VZrKF7 (space group Pnna) by r²SCAN+U => MFP above which phonons contribute half of κL at room temperature from the Boltzmann transport equation with r²SCAN+U 0.9 nm, Γ_4ph/Γ_total of heat-carrying phonons at room temperature (r2SCAN+U, BTE) 25.1 %